First-principles data

1. B1 N1 Sc2 (Cmcm): DFT (r2SCAN) magnetization M 0.00 μB/atom
2. CuSnTaS5 (P21/m): r2SCAN+rVV10 magnetization M 0.00 μB/atom
3. Cu2 Ho2 Rh1 (P4/mbm): DFT (r2SCAN) (remark: 4f moments left out) magnetization M 0.00 μB/atom
4. Fe3 Ga1 Lu2 (P63/mmc): DFT (r2SCAN) magnetization M 0.00 μB/atom
5. Br3 C3 N3 O3 (Cm): r2SCAN+D4 magnetization M 0.00 μB/atom
6. Au1 Bi2 Rb5 (C2/m): r2SCAN+rVV10 magnetization M 0.00 μB/atom
7. ZnAl (P4/mmm): DFT (r2SCAN) magnetization M 0.00 μB/atom
8. Li14 N5 (C2): DFT (r2SCAN) magnetization M 0.05 μB/atom
9. Ti2VCo (F-43m): DFT (r2SCAN) magnetization M 0.84 μB/atom
10. Br6 Pb1 Te1 (R-3): r2SCAN+rVV10 magnetization M 0.00 μB/atom
11. Ba2 Ge1 Hf1 O6 (Fm-3m): DFT (PBE) magnetization M 0.00 μB/atom
12. U2O3Cl4 (C2/m): r2SCAN+rVV10 magnetization M 0.00 μB/atom
13. B3 Be1 Pr2 Si2 (Cmmm): DFT (PBE) (remark: 4f moments left out) magnetization M 0.00 μB/atom
14. Fe2BO4 (Fd-3m): r2SCAN+U magnetization M 1.29 μB/atom
15. Al10 O17 Si1 (P63mc): hybrid DFT (HSE06) magnetization M 0.00 μB/atom
16. Se1 V1 (P63/mmc): hybrid DFT (HSE06) (remark: not the ground state) magnetization M 1.48 μB/atom
17. B2 Hf4 O1 (P-3m1): DFT (r2SCAN) magnetization M 0.00 μB/atom
18. O9 Te4 (R-3): r2SCAN+D4 magnetization M 0.00 μB/atom
19. Al6 Fe4 Mn2 Zr1 (Immm): DFT (r2SCAN) magnetization M 0.99 μB/atom
20. La1 Ni1 Si1 (I41md): DFT (r2SCAN) magnetization M 0.00 μB/atom
21. Cu2 Hf1 P2 (P-3m1): DFT (r2SCAN) magnetization M 0.00 μB/atom
22. Br6 K1 Mo1 Os1 (P3m1): DFT (r2SCAN) magnetization M 0.00 μB/atom
23. Ce1 Mn4 Sc1 (I-4m2): DFT (r2SCAN) magnetization M 0.08 μB/atom
24. Lu1 O6 Sc2 Y1 (Pmn21): DFT (r2SCAN) magnetization M 0.00 μB/atom
25. Al5 Cu1 Fe2 (Pnnm): DFT (r2SCAN) magnetization M 0.25 μB/atom
26. Cs1 O6 V1 W1 (P1): DFT (r2SCAN) magnetization M 0.00 μB/atom
27. Ba1 Fe2 Se4 (I4/m): DFT (r2SCAN) magnetization M 0.00 μB/atom
28. As2 Cu1 Ni5 Si1 (Amm2): DFT (r2SCAN) magnetization M 0.00 μB/atom
29. Cl2 O1 V1 (Ama2): r2SCAN+U (remark: the magnetic order is undecided) magnetization M 0.25 μB/atom
30. As2 Cu1 Pt1 Sr2 (P-6m2): DFT (r2SCAN) magnetization M 0.00 μB/atom
31. Ag2 Ba3 Te4 (Cm): r2SCAN+rVV10 magnetization M 0.00 μB/atom
32. Cs5 F15 Pb3 (R3m): DFT (r2SCAN) magnetization M 0.00 μB/atom